- orthorhombic Ta2ZrMoC4 (Pmmm): r²SCAN+SOC (remark: doubtful: it includes the strain energy of another functional's geometry) formation energy per atom -0.6 eV per atom